We ran r2SCAN on SrCoNi (space group Imma) and found that its bare intraband plasma frequency ħω_p is 3.27 eV, its lowest of the three principal unscreened plasma energies is 3.09 eV, its energy of the lowest-lying plasmon is 9.34 eV, its quasi-static Q_LSPR (−ε_1/ε_2) at 633 nm is 0.21, its total solar absorptance of an opaque surface is 43 % and its visible light transmission (VLT) through a 10 nm film is 27 %.
We ran r2SCAN on CaAu5Zn2 (space group Immm) and found that its bare intraband plasma frequency ħω_p is 5.67 eV, its lowest of the three principal unscreened plasma energies is 4.69 eV, its quasi-static Q_LSPR (−ε_1/ε_2) at 633 nm is 1.2, its total solar absorptance of an opaque surface is 25 %, its visible light transmission (VLT) through a 10 nm film is 32 % and its spectral extent of optical hyperbolicity is 0.00 eV.
We ran r2SCAN on Cu1 Rh1 Zr1 (space group Cmcm) and found that its bare intraband plasma frequency ħω_p is 3.94 eV, its lowest of the three principal unscreened plasma energies is 3.65 eV, its energy of the lowest-lying plasmon is 10.77 eV, its quasi-static Q_LSPR (−ε_1/ε_2) at 633 nm is 0.05, its total solar absorptance of an opaque surface is 41 % and its visible light transmission (VLT) through a 10 nm film is 23 %.
We ran r2SCAN on Ag2 Ca5 Pt1 (space group Pbam) and found that its bare intraband plasma frequency ħω_p is 3.17 eV, its lowest of the three principal unscreened plasma energies is 2.83 eV, its energy of the lowest-lying plasmon is 10.35 eV, its quasi-static Q_LSPR (−ε_1/ε_2) at 633 nm is 1.2, its total solar absorptance of an opaque surface is 34 % and its visible light transmission (VLT) through a 10 nm film is 49 %.
When ScRh2Ge (space group I4/mmm) is calculated with r2SCAN, the bare intraband plasma frequency ħω_p is 4.98 eV, the lowest of the three principal unscreened plasma energies is 2.33 eV, the energy of the lowest-lying plasmon is 14.33 eV, the total solar absorptance of an opaque surface is 46 %, the visible light transmission (VLT) through a 10 nm film is 25 % and the spectral extent of optical hyperbolicity is 0.36 eV.
We ran r2SCAN+rVV10 on Hf1 Nb1 Se4 (space group P2/m) and found that its bare intraband plasma frequency ħω_p is 3.24 eV, its lowest of the three principal unscreened plasma energies is 1.11 eV, its energy of the lowest-lying plasmon is 19.77 eV, its total solar absorptance of an opaque surface is 63 %, its visible light transmission (VLT) through a 10 nm film is 58 % and its spectral extent of optical hyperbolicity is 0.41 eV.
When Ca2 Sr1 Zn2 (space group Cmmm) is calculated with r2SCAN, the bare intraband plasma frequency ħω_p is 4.31 eV, the lowest of the three principal unscreened plasma energies is 2.96 eV, the energy of the lowest-lying plasmon is 3.80 eV, the transparency window width above the plasmon energy is 0.00 eV, the quasi-static Q_LSPR (−ε_1/ε_2) at 633 nm is 1.7 and the total solar absorptance of an opaque surface is 26 %.
When Mn1 Ni1 Zr1 (space group Imma) is calculated with r2SCAN, the bare intraband plasma frequency ħω_p is 3.46 eV, the lowest of the three principal unscreened plasma energies is 3.33 eV, the energy of the lowest-lying plasmon is 16.00 eV, the quasi-static Q_LSPR (−ε_1/ε_2) at 633 nm is 0.00, the total solar absorptance of an opaque surface is 40 % and the visible light transmission (VLT) through a 10 nm film is 19 %.
We ran r2SCAN on Ga1 Ge2 Pd8 (space group C2/m) and found that its bare intraband plasma frequency ħω_p is 4.81 eV, its lowest of the three principal unscreened plasma energies is 4.18 eV, its quasi-static Q_LSPR (−ε_1/ε_2) at 633 nm is 0.18, its total solar absorptance of an opaque surface is 38 %, its visible light transmission (VLT) through a 10 nm film is 27 % and its spectral extent of optical hyperbolicity is 0.00 eV.
We ran r2SCAN on Al2 Fe1 Pt1 (space group Fm-3m) and found that its bare intraband plasma frequency ħω_p is 2.80 eV, its energy of the lowest-lying plasmon is 21.40 eV, its quasi-static Q_LSPR (−ε_1/ε_2) at 633 nm is 0.16, its total solar absorptance of an opaque surface is 42 %, its visible light transmission (VLT) through a 10 nm film is 24 % and its average interband dielectric loss factor ε″ over the 800–2500 nm band is 38.
We ran r2SCAN on Ge1 Ni2 Ti5 (space group I4/mcm) and found that its bare intraband plasma frequency ħω_p is 2.17 eV, its lowest of the three principal unscreened plasma energies is 1.82 eV, its energy of the lowest-lying plasmon is 16.84 eV, its total solar absorptance of an opaque surface is 42 %, its visible light transmission (VLT) through a 10 nm film is 24 % and its spectral extent of optical hyperbolicity is 0.00 eV.
When La1 Ni2 Pt3 (space group P6/mmm) is calculated with r2SCAN, the bare intraband plasma frequency ħω_p is 3.83 eV, the lowest of the three principal unscreened plasma energies is 3.74 eV, the quasi-static Q_LSPR (−ε_1/ε_2) at 633 nm is 0.38, the total solar absorptance of an opaque surface is 35 %, the visible light transmission (VLT) through a 10 nm film is 23 % and the spectral extent of optical hyperbolicity is 0.00 eV.
We ran r2SCAN+rVV10 on Hf1 Sb5 Sc4 (space group Immm) and found that its bare intraband plasma frequency ħω_p is 3.14 eV, its lowest of the three principal unscreened plasma energies is 2.62 eV, its energy of the lowest-lying plasmon is 16.22 eV, its total solar absorptance of an opaque surface is 56 %, its visible light transmission (VLT) through a 10 nm film is 28 % and its spectral extent of optical hyperbolicity is 0.00 eV.
When Y2Pd2Pt4P (space group I4/mmm) is calculated with r2SCAN, the bare intraband plasma frequency ħω_p is 4.48 eV, the lowest of the three principal unscreened plasma energies is 2.82 eV, the energy of the lowest-lying plasmon is 11.42 eV, the quasi-static Q_LSPR (−ε_1/ε_2) at 633 nm is 0.01, the total solar absorptance of an opaque surface is 42 % and the visible light transmission (VLT) through a 10 nm film is 29 %.
When Y2Pt3 (space group C2/m) is calculated with r2SCAN, the bare intraband plasma frequency ħω_p is 3.70 eV, the lowest of the three principal unscreened plasma energies is 3.25 eV, the energy of the lowest-lying plasmon is 12.43 eV, the total solar absorptance of an opaque surface is 44 %, the visible light transmission (VLT) through a 10 nm film is 26 % and the spectral extent of optical hyperbolicity is 0.00 eV.
When C1 Ni1 Pt1 Sc2 (space group P4/mmm) is calculated with r2SCAN, the bare intraband plasma frequency ħω_p is 3.92 eV, the lowest of the three principal unscreened plasma energies is 3.51 eV, the energy of the lowest-lying plasmon is 10.75 eV, the total solar absorptance of an opaque surface is 44 %, the visible light transmission (VLT) through a 10 nm film is 28 % and the spectral extent of optical hyperbolicity is 0.00 eV.
When Ga2 Sn5 Sr5 (space group C2/m) is calculated with r2SCAN, the bare intraband plasma frequency ħω_p is 2.72 eV, the lowest of the three principal unscreened plasma energies is 1.15 eV, the energy of the lowest-lying plasmon is 11.55 eV, the quasi-static Q_LSPR (−ε_1/ε_2) at 633 nm is 0.01, the total solar absorptance of an opaque surface is 50 % and the visible light transmission (VLT) through a 10 nm film is 30 %.
We ran r2SCAN on Al2 Cu2 Ir1 Pd1 Ti2 (space group P-4m2) and found that its bare intraband plasma frequency ħω_p is 3.08 eV, its energy of the lowest-lying plasmon is 16.03 eV, its quasi-static Q_LSPR (−ε_1/ε_2) at 633 nm is 0.01, its total solar absorptance of an opaque surface is 48 %, its visible light transmission (VLT) through a 10 nm film is 28 % and its spectral extent of optical hyperbolicity is 0.00 eV.
We ran r2SCAN on Cu1 Ir2 Rh1 (space group C2/m) and found that its bare intraband plasma frequency ħω_p is 6.12 eV, its lowest of the three principal unscreened plasma energies is 3.66 eV, its quasi-static Q_LSPR (−ε_1/ε_2) at 633 nm is 0.81, its total solar absorptance of an opaque surface is 22 %, its visible light transmission (VLT) through a 10 nm film is 12 % and its spectral extent of optical hyperbolicity is 0.00 eV.
When Mg1 Pt2 Zn2 Zr1 (space group P-3m1) is calculated with r2SCAN, the bare intraband plasma frequency ħω_p is 5.65 eV, the lowest of the three principal unscreened plasma energies is 4.89 eV, the energy of the lowest-lying plasmon is 14.46 eV, the quasi-static Q_LSPR (−ε_1/ε_2) at 633 nm is 0.26, the total solar absorptance of an opaque surface is 35 % and the visible light transmission (VLT) through a 10 nm film is 27 %.
When Cu1 Zn2 (space group Pnma) is calculated with r2SCAN, the bare intraband plasma frequency ħω_p is 9.16 eV, the lowest of the three principal unscreened plasma energies is 9.08 eV, the energy of the lowest-lying plasmon is 12.16 eV, the quasi-static Q_LSPR (−ε_1/ε_2) at 633 nm is 1.2, the total solar absorptance of an opaque surface is 22 % and the visible light transmission (VLT) through a 10 nm film is 40 %.
When LaCo3Cu2 (space group P6/mmm) is calculated with r2SCAN, the bare intraband plasma frequency ħω_p is 2.84 eV, the lowest of the three principal unscreened plasma energies is 2.60 eV, the energy of the lowest-lying plasmon is 10.27 eV, the total solar absorptance of an opaque surface is 42 %, the visible light transmission (VLT) through a 10 nm film is 17 % and the spectral extent of optical hyperbolicity is 0.00 eV.
When Ir1 Pd4 Pt4 (space group I4/mmm) is calculated with r2SCAN, the bare intraband plasma frequency ħω_p is 6.03 eV, the lowest of the three principal unscreened plasma energies is 5.90 eV, the quasi-static Q_LSPR (−ε_1/ε_2) at 633 nm is 1.0, the total solar absorptance of an opaque surface is 21 %, the visible light transmission (VLT) through a 10 nm film is 17 % and the spectral extent of optical hyperbolicity is 0.00 eV.
When La2Ni3Si5 (space group Ibam) is calculated with r2SCAN, the bare intraband plasma frequency ħω_p is 3.26 eV, the lowest of the three principal unscreened plasma energies is 2.43 eV, the energy of the lowest-lying plasmon is 15.75 eV, the total solar absorptance of an opaque surface is 46 %, the visible light transmission (VLT) through a 10 nm film is 25 % and the spectral extent of optical hyperbolicity is 0.00 eV.
When As6 Hf2 Sr3 Zr1 (space group C2/m) is calculated with r2SCAN, the bare intraband plasma frequency ħω_p is 1.78 eV, the lowest of the three principal unscreened plasma energies is 1.49 eV, the energy of the lowest-lying plasmon is 15.37 eV, the total solar absorptance of an opaque surface is 59 %, the visible light transmission (VLT) through a 10 nm film is 41 % and the spectral extent of optical hyperbolicity is 0.00 eV.
We ran r2SCAN on Pd4Pt3Zn2 (space group C2/m) and found that its bare intraband plasma frequency ħω_p is 4.35 eV, its lowest of the three principal unscreened plasma energies is 3.04 eV, its quasi-static Q_LSPR (−ε_1/ε_2) at 633 nm is 0.65, its total solar absorptance of an opaque surface is 29 %, its visible light transmission (VLT) through a 10 nm film is 21 % and its spectral extent of optical hyperbolicity is 0.00 eV.
When tI32-BaGe3 is calculated with r2SCAN, the bare intraband plasma frequency ħω_p is 4.48 eV, the lowest of the three principal unscreened plasma energies is 2.02 eV, the energy of the lowest-lying plasmon is 12.56 eV, the quasi-static Q_LSPR (−ε_1/ε_2) at 633 nm is 0.15 and the total solar absorptance of an opaque surface is 38 %.
We ran r2SCAN on Ge1 Ni2 Y2 (space group C2/c) and found that its bare intraband plasma frequency ħω_p is 2.31 eV, its lowest of the three principal unscreened plasma energies is 2.12 eV, its energy of the lowest-lying plasmon is 14.54 eV, its quasi-static Q_LSPR (−ε_1/ε_2) at 633 nm is 0.09, its total solar absorptance of an opaque surface is 44 % and its visible light transmission (VLT) through a 10 nm film is 28 %.
We ran r2SCAN on Cu1 Pd1 S2 (space group Pmna) and found that its bare intraband plasma frequency ħω_p is 2.91 eV, its lowest of the three principal unscreened plasma energies is 2.33 eV, its energy of the lowest-lying plasmon is 20.32 eV, its total solar absorptance of an opaque surface is 62 %, its visible light transmission (VLT) through a 10 nm film is 38 % and its spectral extent of optical hyperbolicity is 0.00 eV.
When Ni2 Sc3 Zn9 (space group Immm) is calculated with r2SCAN, the bare intraband plasma frequency ħω_p is 4.14 eV, the lowest of the three principal unscreened plasma energies is 3.90 eV, the energy of the lowest-lying plasmon is 13.34 eV, the quasi-static Q_LSPR (−ε_1/ε_2) at 633 nm is 0.51, the total solar absorptance of an opaque surface is 35 % and the visible light transmission (VLT) through a 10 nm film is 31 %.
We ran r2SCAN on In1 Nb3 V8 (space group P3m1) and found that its bare intraband plasma frequency ħω_p is 2.49 eV, its lowest of the three principal unscreened plasma energies is 1.71 eV, its energy of the lowest-lying plasmon is 11.06 eV, its quasi-static Q_LSPR (−ε_1/ε_2) at 633 nm is 0.02, its total solar absorptance of an opaque surface is 37 % and its visible light transmission (VLT) through a 10 nm film is 15 %.
We ran r2SCAN on Cr2 P1 Pt8 (space group P4/mmm) and found that its bare intraband plasma frequency ħω_p is 4.03 eV, its lowest of the three principal unscreened plasma energies is 2.97 eV, its quasi-static Q_LSPR (−ε_1/ε_2) at 633 nm is 0.15, its total solar absorptance of an opaque surface is 36 %, its visible light transmission (VLT) through a 10 nm film is 15 % and its spectral extent of optical hyperbolicity is 0.00 eV.